Crystal	Space group	Theory	Remark	Effective mass of electrons [mₑ]
Rb3TlO3	#14	r2SCAN meta-GGA	-	0.50
NaLuFeO3	#63	r2SCAN+U	-	0.69
KLiTeCl6	#149	r2SCAN+rVV10	-	1.70
Sr3LaCr2O8	#38	r2SCAN+U	-	2.30
K3Ag3Sb2	#166	DFT (PBEsol)	-	0.24
AgCd2(BO3)2	#2	r2SCAN meta-GGA	-	8.80
Ge5SSe3Te	R3m	r2SCAN meta-GGA	-	0.25
Sc4TeSe5	#5	DFT (PBEsol)	doubtful	1.16